DFT results

Sr2LuFeO6 in Fm-3m by DFT-HSE06 (remark: not the ground state) -> lowest optical phonon frequency at Γ (imaginary shown as negative) -113.8 1/cm
Si<sub>7</sub>C in Amm2, orthorhombic, [100]–[001] shear strain: +2.25% by DFT-r2SCAN -> lowest optical phonon frequency at Γ (imaginary shown as negative) 105.4 1/cm